Calculated properties

InxAl1−xP (x = 0.5625)/InxAl1−xP (x = 0.875) (substrate: In0.5625Al0.4375P(110))
functional: HSE06+SOC
VBO (In0.5625Al0.4375P − In0.875Al0.125P): -0.325 eV
calculated energy gap of In0.5625Al0.4375P: 2.202 eV
calculated energy gap of In0.875Al0.125P: 1.707 eV

In0.125Al0.875P0.6875Sb0.3125/Ge on AlAs0.875Sb0.125(110)
functional: HSE06+SOC
VBO (In0.125Al0.875P0.6875Sb0.3125 − Ge): -0.883 eV
calculated energy gap of In0.125Al0.875P0.6875Sb0.3125: 1.49 eV
calculated energy gap of Ge: 0.466 eV

AlxGa1−xAs (x = 0.875)/Ge (substrate: Ge(110))
functional: HSE06+SOC
VBO (Al0.875Ga0.125As − Ge): -1.167 eV
calculated energy gap of Al0.875Ga0.125As: 1.959 eV
calculated energy gap of Ge: 0.716 eV

InAs/In0.3125Ga0.6875As0.3125Sb0.6875 (substrate: InAs(001))
functional: HSE06+SOC
VBO (InAs − In0.3125Ga0.6875As0.3125Sb0.6875): -0.484 eV
calculated energy gap of InAs: 0.300 eV

NaTaO3/SrHfxGe1−xO3 (x = 0.25) (substrate: LSAT(001))
functional: a dielectric-dependent hybrid+SOC
VBO (NaTaO3 − SrHf0.25Ge0.75O3): -0.280 eV
calculated energy gap of NaTaO3: 4.486 eV
calculated energy gap of SrHf0.25Ge0.75O3: 4.730 eV